DFT results

Crystal & Space group & Theory & Result \\
\hline
ZnIr₄Ti₃ & Pmma, no. 51 & r2SCAN & conventional cell volume (Z = 2) 232.8 Å³ \\
La2PbO5 & Pbam & r2SCAN & cell volume V 227.0 Å³; number of atoms in the cell 16; volume per atom 14.19 Å³ \\